When CaMgAg₂ (space group P4/mmm) is calculated with r²SCAN, the nearest neighbours (Mg–Ag) is 2.89 Å and the nearest neighbours (Ca–Ag) is 3.19 Å.
When BaLa₂Si₂O₈ (space group C2/c) is calculated with HSE, the calculated band gap is 5.3 eV.
We ran r²SCAN on YMn4Ga4Al4 (space group I4/mmm) and found that its formation energy is -0.3 eV per atom.
When Ba2ZnGe2O7 (space group P-421m) is calculated with r²SCAN, the mean Bader charge (Ba) is 1.65 e, the mean Bader charge (Zn) is 1.33 e, the mean Bader charge (Ge) is 2.40 e and the mean Bader charge (O) is -1.35 e.